First-principles data

| formula | space group | method | result |
|---|---|---|---|
| MnTi2Se6 | P-31m, no. 162 | rev-vdW-DF2 | volume of the conventional unit cell (9 atoms) 191.3 Å³ |
| Mg3Ag6Zn | P2_1/m, no. 11 | DFT-r2SCAN | unit cell volume 346.4 Å³; number of formula units Z 2 |
| YTaO4 | P-4m2, no. 115 | AM05 | unit-cell volume 67.80 Å³; number of atoms in the cell 6; volume per atom 11.30 Å³ |
| FeCo2Ni4 | R-3m, no. 166 | DFT-PBEsol | volume of the unit cell (hexagonal axes, 21 atoms) 220.0 Å³ |
| ZrZn2Ge2 | Cmcm | r2SCAN+rVV10 | cell volume (Z = 4) 328.0 Å³; volume per atom 16.40 Å³ |
| CuPt-ordered InGaAs2 | R3m | DFT-PBE | cell volume V (hexagonal axes) 319.9 Å³; number of atoms in the cell 12; volume per atom 26.65 Å³ |
| Zr2I3Cl | Pmn21 | r2SCAN+rVV10 | unit-cell volume 362.5 Å³; number of formula units Z 2; volume per atom 30.21 Å³ |
| Y2Zr4Mo9Re3 | P-3m1, no. 164 | DFT-PBE | conventional cell volume 335.3 Å³; number of formula units Z 1 |
| Fe2CoNi | Pmmm | PET-OMat-S (machine-learned potential) | cell volume (4 atoms) 45.03 Å³; volume per atom 11.26 Å³ |
| CsBiTe2 | R3m | DFT-HSE06 | conventional cell volume (hexagonal axes) 493.4 Å³; number of atoms in the cell 12 |
| Ge3SnS2Se2 | Cmmm, no. 65 | PET-MAD-S 1.6 (machine-learned potential) | unit cell volume 359.8 Å³; number of formula units Z 2 |
| BaZrO3 | I4/mcm | DFT-PBEsol | unit cell volume (20 atoms) 292.7 Å³ |
| Ni4AgSb | C2/m, no. 12 | DFT-PBEsol | cell volume (Z = 2) 153.9 Å³; volume per atom 12.83 Å³ |
| La4Pt4MgIn | P4/m, no. 83 | DFT-PBEsol | unit-cell volume 239.2 Å³; number of formula units Z 1 |
| rhombohedral BaTiO3 | - | DFT (LDA) | volume of the unit cell (hexagonal axes, Z = 3) 184.2 Å³ |
| Ba3SnTi2O9 | P4/mmm | DFT-r2SCAN | unit cell volume (15 atoms) 198.6 Å³ |
| MnFeAl | P4/nmm, no. 129 | PET-OMat-S (machine-learned potential) | volume of the unit cell (6 atoms) 70.57 Å³ |
| AsOF | P-1, no. 2 | SevenNet-l3i5+D3(BJ) (machine-learned potential) | unit cell volume 94.66 Å³; number of formula units Z 2 |
| Y2TaPO8 | Cm | SevenNet-l3i5 (machine-learned potential) | unit cell volume 285.1 Å³; number of formula units Z 2; volume per atom 11.88 Å³ |
| AlReO4 | C2/m, no. 12 | DFT-r2SCAN | unit cell volume 233.0 Å³; number of formula units Z 4 |
| double perovskite Ba2NiMoO6 | Fm-3m | r2SCAN+rVV10 | cell volume (40 atoms) 515.6 Å³; volume per atom 12.89 Å³ |
| ZrTaAl4 | F-43m, no. 216 | PET-MAD-S 1.6 (machine-learned potential) | conventional cell volume 392.9 Å³; number of atoms in the cell 24 |
| BiSe | C2/m | rev-vdW-DF2 | unit cell volume (Z = 4) 249.7 Å³; volume per atom 31.21 Å³ |
| HfZrTaNbSn2 | Ama2 | DFT-PBEsol | unit cell volume 492.1 Å³; number of atoms in the cell 24 |
| CsVI3 | P6_3/mmc, no. 194 | DFT-r2SCAN | volume of the unit cell 400.8 Å³; number of atoms in the cell 10 |
| MnCuZn2 | P4/mmm, no. 123 | MACE-MPA-0 (machine-learned potential) | unit cell volume 52.92 Å³; number of atoms in the cell 4 |
| HfTiCSi | Pmn2_1, no. 31 | SCAN | conventional cell volume (Z = 2) 113.5 Å³ |
| In2SeS | R3m, no. 160 | PBE+D3(BJ) | unit cell volume (hexagonal axes) 330.0 Å³; number of formula units Z 3; volume per atom 27.50 Å³ |
| C28H26Pb2 | P-1, no. 2 | rVV10 | unit cell volume (Z = 1) 581.7 Å³ |
| Ba5NiO2 | P-1, no. 2 | DFT-r2SCAN | conventional cell volume (32 atoms) 1448 Å³; volume per atom 45.25 Å³ |
| TiAu8 | I4/mmm | DFT-r2SCAN | unit cell volume 313.8 Å³; number of formula units Z 2 |
| MgHfZr2N4 | P4/mmm, no. 123 | DFT-r2SCAN | cell volume V (8 atoms) 92.40 Å³ |